DFT results

* Nb2SnSSe5 (P3m1): rev-vdW-DF2 volume of the conventional unit cell 204.2 Å³, number of formula units Z 1
* Cl6KRb2Sc (R-3): GGA-PBEsol unit cell volume (hexagonal axes, Z = 3) 917.9 Å³
* SnSi3 (R3m): GGA-PBE cell volume (hexagonal axes, 12 atoms) 288.0 Å³
* CrFKO3 (P1): r2SCAN meta-GGA volume of the conventional unit cell (Z = 2) 192.5 Å³, volume per atom 16.04 Å³
* Cl2Na (I4/mmm): PET-OMat-S+D3(BJ) (machine-learned potential) cell volume V (Z = 4) 315.3 Å³, volume per atom 26.27 Å³
* NiPd4Zn (P4/mmm): r2SCAN meta-GGA volume of the unit cell 83.64 Å³, number of formula units Z 1
* S4Se2Zr3 (C2/m): PBE+D3(BJ) volume of the conventional unit cell (18 atoms) 408.8 Å³
* Pt2Te (Cmcm): r2SCAN+rVV10 unit cell volume (12 atoms) 248.4 Å³, volume per atom 20.70 Å³
* ordered Si0.5Ge2.5N4 (Pm): r2SCAN meta-GGA volume of the conventional unit cell (14 atoms) 168.2 Å³, volume per atom 12.02 Å³
* BiHfMg (P4/nmm): PET-OMat-S (machine-learned potential) unit cell volume 147.3 Å³, number of formula units Z 2
* Cl6CoCsMn (C2): r2SCAN+U+rVV10 volume of the conventional unit cell (18 atoms) 530.1 Å³, volume per atom 29.45 Å³
* GeSiTi4 (I422): GGA-PBEsol cell volume 185.5 Å³, number of formula units Z 2
* Ti2MnAu2CoAl2 (P-4m2): N12 volume of the unit cell 113.4 Å³, number of formula units Z 1
* Cl3IMoO (P1): DFT-LDA volume of the unit cell (6 atoms) 130.2 Å³
* Ir2Ru (P-3m1): r2SCAN meta-GGA unit cell volume (Z = 1) 41.93 Å³
* ZnBe2N2 (R-3m): r2SCAN meta-GGA cell volume (hexagonal axes, 15 atoms) 132.9 Å³, volume per atom 8.860 Å³
* Mg2SSe (I41/amd): r2SCAN meta-GGA unit cell volume 303.2 Å³, number of atoms in the cell 16
* BiFeTe (P21/c): LDA+U volume of the unit cell (Z = 4) 249.8 Å³, volume per atom 20.82 Å³
* FeInSc2 (P4/mmm): r2SCAN meta-GGA cell volume 74.52 Å³, number of atoms in the cell 4
* AgInZr6 (I-4m2): r2SCAN meta-GGA unit cell volume (Z = 2) 348.5 Å³
* Ga2GeNa2S6 (Fdd2): HSE06+D3 unit cell volume (Z = 8) 1970 Å³
* RbKZrF6 (P312): DFT-LDA (remark: doubtful: it relaxed to a cell whose proportions differ from the given one's by over 8%) unit-cell volume 160.0 Å³, number of formula units Z 1
* MgCd3Se2Te2 (Cmm2): r2SCAN meta-GGA unit cell volume 502.3 Å³, number of formula units Z 2
* D023 TiAl3 (I4/mmm): r2SCAN meta-GGA conventional cell volume (Z = 4) 248.8 Å³, volume per atom 15.55 Å³